Ca3PdSn3Bi2 (P-62m) / r²SCAN+rVV10 / wavelength of the reflectance dip: 660 nm / reflectivity at the dip: 46 %
tetragonal CaReN2 (P4/mmm) / r2SCAN meta-GGA / wavelength of the reflectance dip: 690 nm / reflectivity at the dip: 46 %
tetragonal CaLaN (P4/nmm) / r²SCAN+rVV10 / wavelength of the reflectance dip: 490 nm / reflectivity at the dip: 18 %
tetragonal Mg4Pd5Zn (P4/mmm) / r2SCAN meta-GGA / wavelength of the reflectance dip: 400 nm / reflectivity at the dip: 44 %